Calculated properties

| Compound | Symmetry | Theory | ε2^inter(0.5 eV) | ε2^inter(0.75 eV) | ε2^inter(1 eV) | ε2^inter(1.25 eV) | ε2^inter(1.5 eV) | ε2^inter(2 eV) |
|---|---|---|---|---|---|---|---|---|
| YZr2Pb | Cmcm | r2SCAN meta-GGA | 42 | 40 | 33 | 30 | 26 | 20 |